First-principles data

Compound & Symmetry & Functional & Remark & Magnetization M [μ_B/atom] \\
\hline
F₅GaMn & C2/c & r2SCAN+U & - & 0.0 \\
Co₅Fe & P3̄m1 & r2SCAN & - & 2.1 \\
AmLa₃O₇ & Cmcm & r2SCAN & - & 0.4 \\
C₆Cr₂₃ & Fm3̄m & BLYP & - & 0.0 \\
orthorhombic barium metaniobate & C222₁ & r2SCAN & - & 0.0 \\
CmPd₃ & Pm3̄m & LDA & not the ground state & 1.7 \\
MnNpTe₄Tl₂ & P2/m & r2SCAN+rVV10 & - & 1.0 \\
Fe₈Mn & I4/mmm & r2SCAN & - & 1.9 \\
Ag₃F₁₈Sb₂ & P2₁/c & r2SCAN+rVV10 & - & 0.0 \\
iron(III) iodide & R3̄ & vdW-DF-cx & - & 1.1 \\
Fe₇Pt & P4/mmm & OFR2 & - & 2.4 \\
Sc3AlO6 & R-3 & PBEsol & - & 0.0 \\
Br₂Hf₄N₄Sb & R3̄m & r2SCAN+rVV10 & - & 0.0 \\
CoFe₃Pt₆ & P2₁/m & r2SCAN & - & 1.4 \\
CoSc₂Zn & P4/mmm & r2SCAN & - & 0.0 \\
SnGe7Te8 & Fm-3m & r2SCAN+rVV10 & - & 0.0 \\